Calculated properties

orthorhombic NiB4O7 [Cmcm] | r2SCAN+U | shear modulus 148 GPa | Young's modulus 368 GPa | Poisson ratio 0.24 | density 3.97 g/cm³ | hydrostatic bulk modulus 232 GPa | universal anisotropy index 0.17